MgTiRh (space group No. 129), compare: mixture / PBEsol against the same mixture relaxed again / energy above the competing phase assemblage at the GGA-PBEsol level: -10 meV atom⁻¹